First-principles data

Compound	Space group	Method	Electron effective mass at 13° from [1−10] [mₑ]	Electron effective mass at 13° from [110] [mₑ]
Ca2NbVO6	P-1	r2SCAN+U	0.55	0.59